First-principles data

formula	space group	method	stiffness matrix element C11 [GPa]	stiffness matrix element C12 [GPa]	stiffness matrix element C13 [GPa]	stiffness matrix element C22 [GPa]	stiffness matrix element C23 [GPa]	stiffness matrix element C33 [GPa]
Sc6InS3	P21/m	DFT-r2SCAN	122	39.1	74.4	138	49.0	103